Simulation summary

palladium germanide Pd3Ge (I4/mcm) by r2SCAN+rVV10 => hyperbolic bandwidth 0.00 eV, CIELAB chroma 5, CIE 1976 lightness (L*) 83, redness (a*) -2, CIE b* 5, minimum plasma frequency over polarization directions 2.09 eV